Simulation summary

Task: estimate the r²SCAN result for YCN2F (P2_1/m) (evaluated at temperature T = 600 K).
Answer: median group speed of heat-carrying modes in the direction of best heat conduction 2.7 km s⁻¹ and τ_median of heat carriers along the axis of largest κ 3.4 ps

Task: estimate the r2SCAN+rVV10 result for SnPt2S6 (C2/m) (evaluated at temperature T = 300 K).
Answer: median group speed of heat-carrying modes in the direction of best heat conduction 2.8 km s⁻¹ and τ_median of heat carriers along the axis of largest κ 41 ps